Calculated properties

## Al4Ag (I4/mmm)
DFT-r2SCAN results
ε″ (interband, 0.5 eV): 132
ε″ (interband, 0.75 eV): 101
ε″ (interband, 1 eV): 61
ε″ (interband, 1.25 eV): 36
ε″ (interband, 1.5 eV): 36
ε″ (interband, 2 eV): 32

## GaMgNd (P-62m)
DFT-r2SCAN results
ε″ (interband, 0.5 eV): 24
ε″ (interband, 0.75 eV): 42
ε″ (interband, 1 eV): 43
ε″ (interband, 1.25 eV): 40
ε″ (interband, 1.5 eV): 31
ε″ (interband, 2 eV): 27

## Ga2Ir2Ca (P4/nmm)
DFT-r2SCAN results
ε″ (interband, 0.5 eV): 59
ε″ (interband, 0.75 eV): 43
ε″ (interband, 1 eV): 36
ε″ (interband, 1.25 eV): 29
ε″ (interband, 1.5 eV): 27
ε″ (interband, 2 eV): 22

## AgPt2Rh (P4/mmm)
DFT-r2SCAN results
ε″ (interband, 0.5 eV): 91
ε″ (interband, 0.75 eV): 83
ε″ (interband, 1 eV): 58
ε″ (interband, 1.25 eV): 46
ε″ (interband, 1.5 eV): 37
ε″ (interband, 2 eV): 24

## Ir3Rh2S8 (C2/m)
DFT-r2SCAN results
ε″ (interband, 0.5 eV): 22
ε″ (interband, 0.75 eV): 16
ε″ (interband, 1 eV): 17
ε″ (interband, 1.25 eV): 16
ε″ (interband, 1.5 eV): 17
ε″ (interband, 2 eV): 13

## Ga4Au3IrSr2 (P-4m2)
DFT-r2SCAN results
ε″ (interband, 3 eV): 7.6
ε″ (interband, 5 eV): 6.3

## PtIr5 (P4/mmm)
DFT-r2SCAN results
ε″ (interband, 3 eV): 17
ε″ (interband, 5 eV): 6.1

## Au3Sn2Bi3 (Cmcm)
r²SCAN+rVV10 results
ε″ (interband, 0.5 eV): 123
ε″ (interband, 0.75 eV): 91
ε″ (interband, 1 eV): 74
ε″ (interband, 1.25 eV): 55
ε″ (interband, 1.5 eV): 45
ε″ (interband, 2 eV): 29

## Mg4PdZn2 (R-3m)
DFT-r2SCAN results
ε″ (interband, 0.5 eV): 76
ε″ (interband, 0.75 eV): 52
ε″ (interband, 1 eV): 42
ε″ (interband, 1.25 eV): 24
ε″ (interband, 1.5 eV): 15
ε″ (interband, 2 eV): 18

## TiRhIr4 (Cmmm)
DFT-r2SCAN results
ε″ (interband, 3 eV): 27
ε″ (interband, 5 eV): 7.6

## ZnIr6Hf5 (Immm)
DFT-r2SCAN results
ε″ (interband, 0.5 eV): 25
ε″ (interband, 0.75 eV): 22
ε″ (interband, 1 eV): 24
ε″ (interband, 1.25 eV): 22
ε″ (interband, 1.5 eV): 22
ε″ (interband, 2 eV): 19

## V2CrFe (Fm-3m)
DFT-r2SCAN results
ε″ (interband, 3 eV): 19
ε″ (interband, 5 eV): 11

## Zn2Au3Ag2 (Immm)
DFT-r2SCAN results
ε″ (interband, 3 eV): 7.5
ε″ (interband, 5 eV): 4.0

## Pt5CaP2 (Immm)
DFT-r2SCAN results
ε″ (interband, 0.5 eV): 61
ε″ (interband, 0.75 eV): 37
ε″ (interband, 1 eV): 29
ε″ (interband, 1.25 eV): 23
ε″ (interband, 1.5 eV): 16
ε″ (interband, 2 eV): 16

## Al8Cu4Th (I4/mmm)
DFT-r2SCAN results
ε″ (interband, 3 eV): 17
ε″ (interband, 5 eV): 7.5

## ScMgPd4Ga2 (P4/mmm)
DFT-r2SCAN results
ε″ (interband, 3 eV): 11
ε″ (interband, 5 eV): 7.2